## Pd2Cu3In3 (No. 189)
HSE06 results
lowest optical phonon frequency at Γ (imaginary shown as negative): 54.76 cm^-1

## Tl2YNpCl8 (No. 10), 237Np Mössbauer effect
r2SCAN results
Np isomer shift δ (vs. NpAl2): 31 mm/s

## MnRu3Al4 (No. 139)
r2SCAN results
remark: metallic, and in good metals electrons carry most of the heat
bulk modulus divided by modulus of rigidity: 1.55
longitudinal speed of sound: 6.93 km s⁻¹
shear sound velocity: 4.08 km s⁻¹
average acoustic velocity: 4.53 km s⁻¹
Θ_D: 567 K
minimum lattice contribution to the thermal conductivity: 1.5 W m-1 K-1

## Ca5CuO6 (No. 12)
r2SCAN results
volumetric mass density: 3.81 g/cc

## As2Se2S (No. 12)
BSE on r2SCAN results
S K-edge linear dichroism: 0.14 Mb
redshift of the first sulfur K-edge peak from the conduction band onset by the Bethe-Salpeter equation: -0.6 eV

## Ga4GeSb2Te (No. 121)
r2SCAN and r2SCAN+rVV10 results
static relative permittivity: 16

## W3AgO8 (C2/m), on the lattice of Cr3AgO8
r2SCAN results
reflectance at 589 nm: 53.33 %
real part of the complex refractive index at 589 nm: 0.784
imaginary part of the refractive index at 589 nm: 1.880
real part of the complex refractive index at 193 nm: 1.895
imaginary part of the refractive index at 193 nm: 1.058

## Pb2Li2STeF2 (No. 99)
r2SCAN+rVV10 results
m_h* (harmonic average over directions): 0.480 m_e
median optical transition energy E_med: 5.001 eV